Calculated properties

Formula; Symmetry; Functional; Result
α-NiMoO4; C2/m; r²SCAN; "unit-cell volume 582.7 Å³; number of atoms in the cell 48"
CoBr2; P-3m1; GGA-PBEsol; "unit-cell volume 70.59 Å³; number of atoms in the cell 3"
Sr2Lu6O11; Pm; r²SCAN; unit-cell volume (Z = 3) 770.1 Å³
AgP2Se6V; C2, #5; r²SCAN+D3(BJ); "unit-cell volume 462.8 Å³; number of atoms in the cell 20; volume per atom 23.14 Å³"
Co2La6Ni; P-31m, #162; GGA-PBEsol; "unit-cell volume 263.4 Å³; number of atoms in the cell 9"
C4SbZr5; P63/mmc, #194; r²SCAN; "unit-cell volume 299.6 Å³; number of formula units Z 2; volume per atom 14.98 Å³"
Al3BaLa4Si7; P-6m2, #187; GGA-PBEsol; "unit-cell volume (Z = 1) 337.3 Å³; volume per atom 22.49 Å³"
Fe2Co3Ag3; Pmmm; GGA-PBE; "unit-cell volume 110.2 Å³; number of atoms in the cell 8; volume per atom 13.78 Å³"